First-principles data

| crystal | symmetry | case | theory | remark | result |
|---|---|---|---|---|---|
| Ti₂Co₃Al₂ | R3m, no. 160 | (112̄0) surface plane, thickness t = 6.9 Å | GGA-PBEsol | doubtful: the cells may differ in a second way, such as a distortion that only some of them made, so their differences needn't come from the stated change | γ_surf 1.67 J/m2 |
| Co₂MnSi(211)/Ca₂Si(001) | - | - | r²SCAN+rVV10 | this method failed a lab check: work of separation | work of separation W_sep 2.12 J/m2 |
| Y₂Pd₄ZnGe₃ | P4̄m2, no. 115 | - | r2SCAN meta-GGA | - | Ge 4s electron count per atom (filled states) 1.4; DOS-weighted average of E − EF over occupied Ge 4s states -9.17 eV; Ge 4p electron count per atom (filled states) 3.1; DOS-weighted average of E − EF over occupied Ge 4p states -3.30 eV |
| Li₂Cd₂TeO₆ | C2/m, no. 12 | - | r2SCAN meta-GGA | - | energy above the hull (EAH) 67 meV/atom; cohesive energy of the solid 3.75 eV atom⁻¹; density 5.52 g/cm^3; ΔHf (incl. SOC) -1.505 eV atom⁻¹ |